La2GaAl2Si (lanthanum gallium aluminum silicide) (P-6m2) by r2SCAN -> ⟨ε_2^inter⟩ (800–2500 nm) 16
MnFe6Ge (manganese iron germanide) (P-6m2), +3.6% uniaxial strain along [11-20] by PBEsol+DMFT -> maximum dynamically screened moment of a d shell in the paramagnetic state 3.103 μB, max. instantaneous d moment 3.378 μB